Simulation summary

type-A NiSi$_2$(111)/Si(111) interface with Sn substituted for Si, 1.95×10¹⁴/cm² / r²SCAN (remark: an idealized interface; this method failed its lab check) / energy change on moving the impurity from bulk silicon to the interface: -0.17 eV / bulk-to-interface segregation energy ΔE$_{seg}$ (NiSi$_2$ bulk reference): -0.74 eV / impurity energy in bulk NiSi$_2$ relative to bulk silicon: 0.57 eV / change in n-type Schottky barrier height (doped − undoped): -0.10 eV
Bi2 Ho6 Rh1 (space group P$\bar{6}$2m, #189) / r2SCAN+rVV10 / 298 K rms displacement ⟨u_c²⟩^(1/2) of holmium atoms: 0.107 Å / rms displacement of Ho perpendicular to c at 298 K: 0.094 Å / 298 K rms displacement ⟨u_c²⟩^(1/2) of rhodium atoms: 0.086 Å / rms displacement of Rh perpendicular to c at 298 K: 0.172 Å / 298 K rms displacement ⟨u_c²⟩^(1/2) of bismuth atoms: 0.090 Å / rms displacement of Bi perpendicular to c at 298 K: 0.086 Å
N3 Sc1 Y2 (space group P$\bar{3}$m1, #164), interstitial cobalt / r2SCAN, against HSE06's band edges / depth of the deepest CTL from the closest band edge: 0.34 eV
Be2 Hg1 Se1 Te2 (space group C222, #21) / PBEsol / DOS within ~0.2 eV of E$_F$: 0.046 states/eV per atom
Be1 Mg1 P4 Si2 (space group I$\bar{4}$, #82) / DD-PBE0 / calculated energy gap: 1.93 eV
amorphous Ti$_{0.6}$La$_{0.4}$O$_{1.31}$N$_{0.33}$/4H-SiC stack / dielectric-dependent PBE0 (remark: a learned potential made the glass) / calculated E$_g$ of the dielectric: 4.024 eV
Sr3Hf2VO9 (space group C2/m) / r2SCAN+U / VB1–VB2 splitting in the spin channel of the VBM: 1.10 eV
Cu2 Hg1 S4 Sb1 (space group I$\bar{4}$2m, #121) / PET-MAD-S 1.6 (machine-learned potential) / average volume per atom: 21.9 Å³ per atom